Calculated properties

r2SCAN+rVV10 run on a-ZnO–In2O3–Ga2O3 (65.8 mol% ZnO, 23.5 mol% In2O3, 10.7 mol% Ga2O3) (remark: a learned potential made the glass) finished: harmonic heat capacity at 100 K = 0.200 kJ/(kg K), harmonic heat capacity at 150 K = 0.286 kJ/(kg K), harmonic heat capacity at 200 K = 0.351 kJ/(kg K), harmonic heat capacity at 250 K = 0.398 kJ/(kg K), harmonic heat capacity at 300 K = 0.432 kJ/(kg K), harmonic heat capacity at 400 K = 0.473 kJ/(kg K)
r2SCAN+rVV10 run on a-Si0.7B0.3O0.87N0.65 (remark: a learned potential made the glass) finished: harmonic heat capacity at 100 K = 0.217 kJ/(kg K), harmonic heat capacity at 150 K = 0.372 kJ/(kg K), harmonic heat capacity at 200 K = 0.512 kJ/(kg K), harmonic heat capacity at 250 K = 0.636 kJ/(kg K), harmonic heat capacity at 300 K = 0.743 kJ/(kg K), harmonic heat capacity at 400 K = 0.910 kJ/(kg K)
r2SCAN+rVV10 run on a-(SiO2)0.718(Li2O)0.186(Y2O3)0.096 (remark: a learned potential made the glass) finished: harmonic heat capacity at 100 K = 0.268 kJ/(kg K), harmonic heat capacity at 150 K = 0.423 kJ/(kg K), harmonic heat capacity at 200 K = 0.550 kJ/(kg K), harmonic heat capacity at 250 K = 0.651 kJ/(kg K), harmonic heat capacity at 300 K = 0.733 kJ/(kg K), harmonic heat capacity at 400 K = 0.851 kJ/(kg K)
r2SCAN+rVV10 run on a-(La2O3)0.389(SrO)0.264(ZrO2)0.236(TiO2)0.111 (remark: a learned potential made the glass) finished: harmonic heat capacity at 500 K = 0.424 kJ/(kg K), harmonic heat capacity at 600 K = 0.433 kJ/(kg K)